Computed values

formula  space group  system  theory  result
La2InGa4Al3  P-4m2  -  DFT (r2SCAN)  unsigned quadrupole coupling constant (QCC) of In 137 MHz; position of the highest-frequency peak in the indium NQR spectrum 22.8 MHz
BiK2Mg2Sb  I-4m2, #119  -  hybrid DFT (HSE06)  ρ 3.852 g cm⁻³; average distance from each atom to its closest neighbor 3.175 Å; a 9.708 Å; lattice parameter c 16.74 Å
O6SbTeTl  P312, #149  -  DFT (PBEsol)  lowest zone-center optical phonon frequency (negative if imaginary) 47.68 1/cm
CuNa3O2  Ibam, #72  -  DFT (r2SCAN)  ρ 3.41 g cm⁻³; energy above the convex hull of competing phases 2 meV atom⁻¹; cohesion energy 3.38 eV/atom
brownmillerite Sr2In2O5  Ima2  ion: Cu, by: interstitial, directions: 1  r2SCAN (on a learned potential's structures, which DFT didn't relax again where its forces were small, with any size correction from that potential's own relaxations)  copper interstitial migration energy along the most favorable pathway 0.45 eV
Ba3Fe2TiO8  Ama2  -  r2SCAN+U  electron effective mass along the b axis 1.4 m₀; conduction-band effective mass along c 1.6 m₀; m_e*[100] 2.1 m₀
Ca7Co8LaN8  P-4m2, #115  double counting: fixed, bands: r2scan, kelvin: 300  r2SCAN+DMFT at 300 K with a fixed double counting, paramagnetic  PM-state E_gap (DMFT) 0.0 eV; DMFT long-time local moment along one axis in the paramagnetic state, maximum over sites 0.73 μ_B; highest DMFT-calculated instantaneous local moment along the quantization axis 1.59 μ_B
Pd6TlSb  P4/mmm  -  DFT (PBEsol)  volume 16.0 Å^3/atom